DFT results

tetragonal Cs2TeBr4I2 (I4/mmm, No. 139)
functional: DFT-LDA
unit cell volume (18 atoms): 640.1 Å³

trigonal HfMoN2 (P-3m1, No. 164)
functional: PET-OMAD-S (machine-learned potential)
unit cell volume: 42.89 Å³
number of formula units Z: 1

tetragonal LaTaO4 (P-4m2, No. 115)
functional: DFT (PBE)
unit cell volume: 76.74 Å³
number of atoms in the cell: 6

rhombohedral Ni(ClO4)2 (R-3, No. 148)
functional: r²SCAN+U
unit cell volume (hexagonal axes, 33 atoms): 439.2 Å³

monoclinic ZrPd2NiSi4 (Pm, No. 6)
functional: MACE-MPA-0 (machine-learned potential)
unit cell volume (8 atoms): 118.4 Å³

Sr3Al2NpO9 (P-3m1)
functional: r2SCAN meta-GGA
unit cell volume: 182.4 Å³
number of atoms in the cell: 15
volume per atom: 12.16 Å³

Al5PBi2Sb2 (Imm2)
functional: r2SCAN meta-GGA
unit cell volume (Z = 2): 568.7 Å³
volume per atom: 28.43 Å³

monoclinic Pt2GeSi (P2_1/m, No. 11)
functional: DFT (PBEsol)
unit cell volume: 124.4 Å³
number of formula units Z: 2